Within hybrid DFT (HSE06), TiCuGa$_{2}$ intermetallic (P4/mmm) is found to have a volume of the conventional unit cell (4 atoms) of 57.76 Å³ and a volume per atom of 14.44 Å³.

Within DFT (PBEsol), Sb2AlP2As (I4/mmm) is found to have a volume of the conventional unit cell (12 atoms) of 245.0 Å³.

Within DFT (PBE), the niobium tungsten titanium oxide Nb$_{2}$WTiO$_{8}$ (Pm) is found to have a volume of the conventional unit cell of 138.3 Å³, a number of atoms in the cell of 12 and a volume per atom of 11.52 Å³.

Within DFT (PBE), W3Ru4SnB2 (P4/mbm) is found to have a volume of the conventional unit cell of 271.2 Å³ and a number of formula units Z of 2.

SrAs$_{2}$O$_{4}$ (P2$_{1}$/c) was studied in hybrid DFT (HSE06), where its volume of the conventional unit cell (14 atoms) equals 230.0 Å³.

the lead oxide Pb$_{6}$O (P-31c) was studied in DFT (PBE), where its volume of the conventional unit cell (14 atoms) equals 405.5 Å³.

Within DFT (r2SCAN), the yttrium magnesium nickel antimonide Y$_{2}$MgNi$_{3}$Sb$_{3}$ (P3m1) is found to have a volume of the conventional unit cell (Z = 1) of 183.3 Å³.

Within DFT (PBE), the potassium rubidium nickel oxide KRbNiO$_{2}$ (Cmcm) is found to have a volume of the conventional unit cell of 445.5 Å³, a number of atoms in the cell of 20 and a volume per atom of 22.27 Å³.

Within MACE-MPA-0 (machine-learned potential), Au$_{2}$PbCO (Amm2) (remark: doubtful: it relaxed to a cell whose proportions differ from the given one's by over 8%) is found to have a volume of the conventional unit cell of 375.7 Å³ and a number of atoms in the cell of 20.

LaAlTeO$_{6}$ (P-31c) was studied in hybrid DFT (HSE06), where its volume of the conventional unit cell equals 232.0 Å³ and its number of atoms in the cell equals 18.

the iridium palladium germanide IrPdGe$_{2}$ (Pmc2$_{1}$) was studied in DFT (r2SCAN), where its volume of the conventional unit cell equals 126.8 Å³ and its number of atoms in the cell equals 8.

the sodium lithium beryllium arsenide NaLiBe$_{2}$As$_{2}$ (P6$_{3}$/mmc) was studied in DFT (r2SCAN), where its volume of the conventional unit cell equals 207.0 Å³ and its number of formula units Z equals 2.